Calculated properties

r2SCAN meta-GGA gives Ca<sub>3</sub>Cu<sub>2</sub>Ge<sub>2</sub> (Pbcm, no. 57) an electric field gradient V<sub>zz</sub> at Cu of 9.68 ×10²¹ V/m², a Cu quadrupolar asymmetry parameter η<sub>Q</sub> of 0.04, a magnitude of the Cu quadrupole coupling constant of 51.5 MHz and a highest-frequency Cu NQR line of 25.7 MHz.
r²SCAN+rVV10 gives AuCaScTe<sub>3</sub> (P2<sub>1</sub>/m, no. 11) an electric field gradient V<sub>zz</sub> at Ca of -1.09 ×10²¹ V/m², a Ca quadrupolar asymmetry parameter η<sub>Q</sub> of 0.80, a magnitude of the Ca quadrupole coupling constant of 1.07 MHz, a highest-frequency Ca NQR line of 0.214 MHz, an electric field gradient V<sub>zz</sub> at Sc of 0.94 ×10²¹ V/m² and a Sc quadrupolar asymmetry parameter η<sub>Q</sub> of 0.96.
r²SCAN+rVV10 predicts that DyIS (Pmmn, no. 59) has an electric field gradient V<sub>zz</sub> at S of -0.40 ×10²¹ V/m², a S quadrupolar asymmetry parameter η<sub>Q</sub> of 0.93, a magnitude of the S quadrupole coupling constant of 0.665 MHz, a highest-frequency S NQR line of 0.377 MHz, an electric field gradient V<sub>zz</sub> at I of -11.0 ×10²¹ V/m² and an I quadrupolar asymmetry parameter η<sub>Q</sub> of 0.18.
r2SCAN meta-GGA gives B<sub>2</sub>CoN<sub>2</sub>RhY<sub>2</sub> (P-4m2, no. 115) an electric field gradient V<sub>zz</sub> at N of 0.18 ×10²¹ V/m², a N quadrupolar asymmetry parameter η<sub>Q</sub> of 0.88, a magnitude of the N quadrupole coupling constant of 0.091 MHz and a highest-frequency N NQR line of 0.089 MHz.
r2SCAN meta-GGA predicts that Ca<sub>3</sub>Cu<sub>4</sub>Sn<sub>4</sub> (Immm, no. 71) has an electric field gradient V<sub>zz</sub> at Cu of -2.06 ×10²¹ V/m², a Cu quadrupolar asymmetry parameter η<sub>Q</sub> of 0.34, a magnitude of the Cu quadrupole coupling constant of 11.0 MHz and a highest-frequency Cu NQR line of 5.58 MHz.
r²SCAN+rVV10 gives AgRb<sub>2</sub>S<sub>4</sub>V (Fddd, no. 70) an electric field gradient V<sub>zz</sub> at Rb of 1.65 ×10²¹ V/m², a Rb quadrupolar asymmetry parameter η<sub>Q</sub> of 0.09, a magnitude of the Rb quadrupole coupling constant of 5.32 MHz, a highest-frequency Rb NQR line of 2.66 MHz, an electric field gradient V<sub>zz</sub> at Ag of -5.58 ×10²¹ V/m² and an Ag quadrupolar asymmetry parameter η<sub>Q</sub> of 0.22.
r²SCAN+rVV10 gives C<sub>4</sub>H<sub>14</sub>CdCl<sub>4</sub>N<sub>2</sub> (P2<sub>1</sub>/c, no. 14) an electric field gradient V<sub>zz</sub> at N of 1.36 ×10²¹ V/m², a N quadrupolar asymmetry parameter η<sub>Q</sub> of 0.62, a magnitude of the N quadrupole coupling constant of 0.674 MHz, a highest-frequency N NQR line of 0.610 MHz, an electric field gradient V<sub>zz</sub> at Cd of -10.8 ×10²¹ V/m² and a Cd quadrupolar asymmetry parameter η<sub>Q</sub> of 0.18.
r²SCAN+rVV10 gives Cr<sub>4</sub>GaTe<sub>8</sub> (F-43m, no. 216) an electric field gradient V<sub>zz</sub> at Ga of 0.00 ×10²¹ V/m², an electric field gradient V<sub>zz</sub> at Cr of -0.47 ×10²¹ V/m², a Cr quadrupolar asymmetry parameter η<sub>Q</sub> of 0.00, a magnitude of the Cr quadrupole coupling constant of 1.69 MHz and a highest-frequency Cr NQR line of 0.845 MHz.
r²SCAN+rVV10 predicts that KGdZnSe3 (Cmcm) has an electric field gradient V<sub>zz</sub> at K of -0.134 ×10²¹ V/m², a K quadrupolar asymmetry parameter η<sub>Q</sub> of 0.60, a magnitude of the K quadrupole coupling constant of 0.195 MHz, a highest-frequency K NQR line of 0.103 MHz, an electric field gradient V<sub>zz</sub> at Gd of 7.63 ×10²¹ V/m² and a Gd quadrupolar asymmetry parameter η<sub>Q</sub> of 0.17.
r2SCAN meta-GGA gives CdO<sub>6</sub>PdSr<sub>3</sub> (R-3c, no. 167) an electric field gradient V<sub>zz</sub> at O of 10.7 ×10²¹ V/m², an O quadrupolar asymmetry parameter η<sub>Q</sub> of 0.45, a magnitude of the O quadrupole coupling constant of 6.62 MHz and a highest-frequency O NQR line of 1.91 MHz.
r²SCAN+rVV10 predicts that Cl<sub>6</sub>HfInRb (P-31c, no. 163) has an electric field gradient V<sub>zz</sub> at Rb of 2.42 ×10²¹ V/m², a Rb quadrupolar asymmetry parameter η<sub>Q</sub> of 0.00, a magnitude of the Rb quadrupole coupling constant of 7.81 MHz, a highest-frequency Rb NQR line of 3.90 MHz, an electric field gradient V<sub>zz</sub> at In of 2.93 ×10²¹ V/m² and an In quadrupolar asymmetry parameter η<sub>Q</sub> of 0.00.
r2SCAN meta-GGA predicts that Cs<sub>4</sub>F<sub>12</sub>Mg<sub>3</sub>Pb (R-3m, no. 166) has an electric field gradient V<sub>zz</sub> at Pb of 1.22 ×10²¹ V/m² and a Pb quadrupolar asymmetry parameter η<sub>Q</sub> of 0.00.
r²SCAN+rVV10 predicts that BaCl<sub>6</sub>ScTl (P-31c, no. 163) has an electric field gradient V<sub>zz</sub> at Sc of 0.199 ×10²¹ V/m², a Sc quadrupolar asymmetry parameter η<sub>Q</sub> of 0.00, a magnitude of the Sc quadrupole coupling constant of 1.06 MHz, a highest-frequency Sc NQR line of 0.227 MHz, an electric field gradient V<sub>zz</sub> at Cl of 5.04 ×10²¹ V/m² and a Cl quadrupolar asymmetry parameter η<sub>Q</sub> of 0.69.
r2SCAN meta-GGA predicts that Sc4ZrNi2Bi (I4/mcm) has an electric field gradient V<sub>zz</sub> at Bi of 21.8 ×10²¹ V/m², a Bi quadrupolar asymmetry parameter η<sub>Q</sub> of 0.00, a magnitude of the Bi quadrupole coupling constant of 222 MHz and a highest-frequency Bi NQR line of 37.1 MHz.
r2SCAN meta-GGA predicts that FLaPo (P6<sub>3</sub>/mmc, no. 194) has an electric field gradient V<sub>zz</sub> at La of 9.30 ×10²¹ V/m², a La quadrupolar asymmetry parameter η<sub>Q</sub> of 0.00, a magnitude of the La quadrupole coupling constant of 46.3 MHz, a highest-frequency La NQR line of 9.92 MHz, an electric field gradient V<sub>zz</sub> at Po of 20.4 ×10²¹ V/m² and a Po quadrupolar asymmetry parameter η<sub>Q</sub> of 0.00.
r²SCAN+U+rVV10 gives Ag<sub>3</sub>Cl<sub>7</sub>Mo (Cm, no. 8) an electric field gradient V<sub>zz</sub> at Mo of -7.34 ×10²¹ V/m², a Mo quadrupolar asymmetry parameter η<sub>Q</sub> of 0.69, a magnitude of the Mo quadrupole coupling constant of 3.90 MHz and a highest-frequency Mo NQR line of 1.09 MHz.
r²SCAN+rVV10 gives Ca<sub>11</sub>Sb<sub>9</sub>Sn (Iba2, no. 45) an electric field gradient V<sub>zz</sub> at Sn of 7.14 ×10²¹ V/m² and a Sn quadrupolar asymmetry parameter η<sub>Q</sub> of 0.55.
r2SCAN meta-GGA predicts that CaLa<sub>2</sub>NiPt<sub>8</sub> (R-3m, no. 166) has an electric field gradient V<sub>zz</sub> at Ca of 4.36 ×10²¹ V/m², a Ca quadrupolar asymmetry parameter η<sub>Q</sub> of 0.00, a magnitude of the Ca quadrupole coupling constant of 4.30 MHz, a highest-frequency Ca NQR line of 0.921 MHz, an electric field gradient V<sub>zz</sub> at Ni of -1.40 ×10²¹ V/m² and a Ni quadrupolar asymmetry parameter η<sub>Q</sub> of 0.00.
r2SCAN meta-GGA predicts that B<sub>2</sub>CaO<sub>8</sub>Si<sub>2</sub> (P-1, no. 2) has an electric field gradient V<sub>zz</sub> at Ca of -2.12 ×10²¹ V/m², a Ca quadrupolar asymmetry parameter η<sub>Q</sub> of 0.61, a magnitude of the Ca quadrupole coupling constant of 2.09 MHz and a highest-frequency Ca NQR line of 0.431 MHz.
r2SCAN meta-GGA predicts that Y2NbMnSi2 (P-4m2) has an electric field gradient V<sub>zz</sub> at Mn of 3.49 ×10²¹ V/m², a Mn quadrupolar asymmetry parameter η<sub>Q</sub> of 0.00, a magnitude of the Mn quadrupole coupling constant of 27.8 MHz, a highest-frequency Mn NQR line of 8.35 MHz, an electric field gradient V<sub>zz</sub> at Si of -1.43 ×10²¹ V/m² and a Si quadrupolar asymmetry parameter η<sub>Q</sub> of 0.80.
r²SCAN+rVV10 predicts that As<sub>4</sub>La<sub>3</sub>Zr (Cmmm, no. 65) has an electric field gradient V<sub>zz</sub> at Zr of -2.01 ×10²¹ V/m², a Zr quadrupolar asymmetry parameter η<sub>Q</sub> of 0.51, a magnitude of the Zr quadrupole coupling constant of 8.56 MHz and a highest-frequency Zr NQR line of 2.45 MHz.
r2SCAN meta-GGA predicts that BCCoY (P4/nmm, no. 129) has an electric field gradient V<sub>zz</sub> at Y of 4.83 ×10²¹ V/m², an Y quadrupolar asymmetry parameter η<sub>Q</sub> of 0.00, an electric field gradient V<sub>zz</sub> at Co of 0.76 ×10²¹ V/m², a Co quadrupolar asymmetry parameter η<sub>Q</sub> of 0.00, a magnitude of the Co quadrupole coupling constant of 7.73 MHz and a highest-frequency Co NQR line of 1.66 MHz.
r2SCAN meta-GGA predicts that In<sub>3</sub>Rh<sub>4</sub>Sc (I4/mmm, no. 139) has an electric field gradient V<sub>zz</sub> at Sc of -0.13 ×10²¹ V/m², a Sc quadrupolar asymmetry parameter η<sub>Q</sub> of 0.00, a magnitude of the Sc quadrupole coupling constant of 0.679 MHz, a highest-frequency Sc NQR line of 0.146 MHz, an electric field gradient V<sub>zz</sub> at Rh of 1.68 ×10²¹ V/m² and a Rh quadrupolar asymmetry parameter η<sub>Q</sub> of 0.72.
r²SCAN+rVV10 gives C<sub>5</sub>H<sub>12</sub>CdCl<sub>3</sub>N (Cc, no. 9) an electric field gradient V<sub>zz</sub> at N of 0.90 ×10²¹ V/m², a N quadrupolar asymmetry parameter η<sub>Q</sub> of 0.21, a magnitude of the N quadrupole coupling constant of 0.444 MHz, a highest-frequency N NQR line of 0.356 MHz, an electric field gradient V<sub>zz</sub> at Cd of -2.16 ×10²¹ V/m² and a Cd quadrupolar asymmetry parameter η<sub>Q</sub> of 0.51.